Calculated properties

Q: What does r2SCAN give for Ti2MnPt [Fm-3m]?
A: The Re(ε) at 633 nm is -5.3 and the imaginary permittivity ε″ at 633 nm is 17.

Task: estimate the r2SCAN result for CaZr₃N₄ [#194].
Answer: Re(ε) at 633 nm -6.3 and imaginary permittivity ε″ at 633 nm 2.5

Task: estimate the r2SCAN+rVV10 result for SmYbSe₃ [#63].
Answer: Re(ε) at 633 nm 7.5 and imaginary permittivity ε″ at 633 nm 1.6

Task: estimate the r2SCAN result for RuPdIn₂ [#123].
Answer: Re(ε) at 633 nm 0.06 and imaginary permittivity ε″ at 633 nm 13

Task: estimate the r2SCAN result for Y₂CoAuAl₄ [#38].
Answer: Re(ε) at 633 nm 0.57 and imaginary permittivity ε″ at 633 nm 24

Task: estimate the r2SCAN result for Sc2HfNbO [P4/mmm].
Answer: Re(ε) at 633 nm -2.0 and imaginary permittivity ε″ at 633 nm 22

Task: estimate the r2SCAN result for Ce₂Ir₃Be [#166].
Answer: Re(ε) at 633 nm 2.8 and imaginary permittivity ε″ at 633 nm 31

Q: What does r2SCAN give for V4Mo3Ru [Pmmm]?
A: The Re(ε) at 633 nm is -4.3 and the imaginary permittivity ε″ at 633 nm is 34.